Q: What does r2SCAN give for Zr<sub>2</sub>AgGa [Fm-3m]?
A: The conventional cell volume is 311.2 Å³ and the number of formula units Z is 4.

Q: What does r2SCAN give for HfTi<sub>7</sub>O<sub>16</sub> [P1]?
A: The unit cell volume is 264.7 Å³ and the number of formula units Z is 1.

Task: estimate the optB86b-vdW result for HSi2O3Cl [R3].
Answer: unit cell volume (hexagonal axes, Z = 3) 361.0 Å³

Task: estimate the r2SCAN result for Ni<sub>2</sub>Be<sub>3</sub>Al [P6/mmm].
Answer: cell volume V 60.36 Å³, number of atoms in the cell 6 and volume per atom 10.06 Å³

Q: What does MACE-MPA-0 (machine-learned potential) give for AuCd [Pnma]?
A: The cell volume is 155.0 Å³, the number of atoms in the cell is 8 and the volume per atom is 19.37 Å³.

Task: estimate the r²SCAN+rVV10 result for KRhRuCl<sub>6</sub> [P312].
Answer: volume of the unit cell 225.7 Å³, number of formula units Z 1 and volume per atom 25.08 Å³

Task: estimate the PET-OMat-S (machine-learned potential) result for CsRbH<sub>2</sub>S<sub>2</sub> [Pm].
Answer: cell volume V 181.5 Å³ and number of formula units Z 1

Q: What does r2SCAN give for BeSiN<sub>2</sub> (beryllium silicon nitride) [P-4m2]?
A: The unit cell volume is 33.12 Å³, the number of formula units Z is 1 and the volume per atom is 8.280 Å³.

Q: What does r2SCAN give for TaPt<sub>4</sub> [I4/m]?
A: The cell volume is 155.8 Å³ and the number of formula units Z is 2.

Task: estimate the r2SCAN result for FeCo<sub>2</sub>B<sub>3</sub> [Pnma].
Answer: unit cell volume (Z = 4) 185.3 Å³

Task: estimate the r2SCAN result for NbBeAs [P4/nmm].
Answer: unit cell volume (Z = 2) 94.02 Å³ and volume per atom 15.67 Å³

Q: What does HISS give for Pd2Si [Immm]?
A: The volume of the unit cell (6 atoms) is 82.92 Å³.

Task: estimate the r2SCAN result for Li<sub>2</sub>CuFeO<sub>4</sub> [I-4m2].
Answer: volume of the conventional unit cell 138.1 Å³ and number of formula units Z 2

Task: estimate the PBEsol result for ZnBe<sub>2</sub>N<sub>2</sub> [P-3m1].
Answer: cell volume V (Z = 1) 38.33 Å³ and volume per atom 7.666 Å³

Q: What does PBEsol give for La<sub>3</sub>YS<sub>4</sub> [Cmmm]?
A: The unit-cell volume (Z = 2) is 374.5 Å³ and the volume per atom is 23.41 Å³.

Task: estimate the PET-OMat-S (machine-learned potential) result for Cs4Ag2AsSb [Amm2].
Answer: cell volume V 663.1 Å³ and number of formula units Z 2

Task: estimate the r2SCAN result for KNbS<sub>2</sub> [P6<sub>3</sub>/mmc].
Answer: unit-cell volume (Z = 2) 161.4 Å³

Task: estimate the HSE06 result for AgCd3SeI5 [Cm].
Answer: conventional cell volume 784.0 Å³ and number of atoms in the cell 20

Q: What does r²SCAN+SOC give for NbMoWPt<sub>2</sub>Si<sub>6</sub> [Cm]?
A: The cell volume (22 atoms) is 317.9 Å³.

Q: What does r2SCAN give for Ir<sub>3</sub>Zn<sub>8</sub> [C2/m]?
A: The unit cell volume is 299.4 Å³, the number of atoms in the cell is 22 and the volume per atom is 13.61 Å³.

Task: estimate the HSE06+D3 result for Zr<sub>2</sub>Sn<sub>2</sub>S<sub>5</sub>Se<sub>3</sub> [P3m1].
Answer: unit cell volume 292.6 Å³ and number of formula units Z 1

Q: What does HSE06 give for CaPbY4O8 [F-43m]?
A: The unit-cell volume (56 atoms) is 910.1 Å³ and the volume per atom is 16.25 Å³.

Q: What does PBE give for V4Ni8CuB2 [I-42m]?
A: The conventional cell volume is 341.7 Å³, the number of atoms in the cell is 30 and the volume per atom is 11.39 Å³.

Q: What does r²SCAN+U give for NaAlW<sub>2</sub>O<sub>8</sub> (sodium aluminum double tungstate) [C2/c]?
A: The volume of the unit cell (48 atoms) is 670.6 Å³ and the volume per atom is 13.97 Å³.